Q: What does HSE06 hybrid DFT give for ordered BaSb1.5As0.5 (Pm, No. 6)?
A: The calculated band-gap energy is 0.0 eV.

Q: What does r2SCAN meta-GGA give for Sc7Rh2S2 (Imm2, No. 44)?
A: The calculated band-gap energy is 0.0 eV.

Q: What does r2SCAN+D3(BJ) give for a sheet of Hf4SnSe9Te (Cm) (2 layers)?
A: The calculated band-gap energy is 0.2 eV.

Q: What does HSE06 hybrid DFT give for TaPd3Rh5 (Imm2, No. 44)?
A: The calculated band-gap energy is 0.0 eV.